| Crystal | Space group | Theory | Remark | Result |
|---|---|---|---|---|
| V15Al | Pm-3m | r2SCAN | - | K0 156 GPa |
| CdZnTe2 | I-42d | HSE06 + SOC | - | Seebeck coefficient S of the undoped material at 900 K -558 μV/K |
| TiTaC2 | R-3m | r²SCAN+DMFT at 600 K with a fixed double counting | - | percentage of magnetic-ion-derived states at the poorer edge of the DMFT gap Eg, reported as 0 if Eg is zero or set by a wide band 0.00 % |
| SnSeTe | C2/m | rev-vdW-DF2 | doubtful: it includes the strain energy of another functional's geometry | formation energy from the elements -0.20 eV atom⁻¹ |
| Ag2Mn2AlS6 | C2/m | r2SCAN | - | average Ag Bader charge 0.54 e; average Mn Bader charge 1.35 e; average Al Bader charge 2.36 e; average S Bader charge -1.02 e |
| ScZr2Au | P4mm | r2SCAN | - | scandium 3d density of states at the Fermi energy per eV per scandium atom 0.78; zirconium 4d density of states at the Fermi energy per eV per zirconium atom 0.68; gold 5d density of states at the Fermi energy per eV per gold atom 0.064 |
| Ca2ZnMnO5 | Cmc21 | r²SCAN+U | - | site-averaged Mn spin moment (incl. induced contributions) 3 μB |
| La6CoNi2 | P21/c | r2SCAN | - | volume 28.9 Å³/atom |